PET-MAD-S 1.6+D3(BJ) (machine-learned potential) gives sulfurous anhydride [P1] a cell volume (Z = 2) of 109.5 Å³.
r2SCAN+rVV10 gives skutterudite Sn$_3$Ir$_2$Te$_3$ a cell volume (hexagonal axes) of 2464 Å³ and a number of atoms in the cell of 96.
r2SCAN meta-GGA predicts that Ni$_4$Au$_2$Sn$_7$ [C2/m] has a cell volume of 501.5 Å³, a number of formula units Z of 2 and a volume per atom of 19.29 Å³.
r2SCAN meta-GGA gives WGa [Cmcm] a cell volume of 121.1 Å³, a number of atoms in the cell of 8 and a volume per atom of 15.13 Å³.
r2SCAN meta-GGA gives wolframite-type scandium orthotantalate [P2/c] a cell volume of 139.7 Å³, a number of atoms in the cell of 12 and a volume per atom of 11.64 Å³.
r2SCAN meta-GGA gives LiGdMg$_{14}$Se$_{16}$ [I4/mmm] a cell volume (Z = 2) of 1340 Å³.
DFT (PBEsol) predicts that TiNi6Si [P4/mmm] has a cell volume (Z = 1) of 86.48 Å³ and a volume per atom of 10.81 Å³.
DFT-LDA predicts that MgZn4SSe4 [R3m] has a cell volume (hexagonal axes) of 651.3 Å³ and a number of atoms in the cell of 30.
LAK gives GeSb$_2$S$_4$ [R-3m] a cell volume (hexagonal axes) of 519.1 Å³, a number of atoms in the cell of 21 and a volume per atom of 24.72 Å³.
r2SCAN meta-GGA gives Cu$_5$Te$_2$Se$_2$ [C2/m] a cell volume of 365.8 Å³ and a number of atoms in the cell of 18.
DFT (PBEsol) predicts that AlGaN$_2$ [P-4m2] has a cell volume of 87.33 Å³ and a number of formula units Z of 2.
r2SCAN meta-GGA predicts that K$_2$CrS$_2$ [Immm] has a cell volume (Z = 2) of 251.0 Å³ and a volume per atom of 25.10 Å³.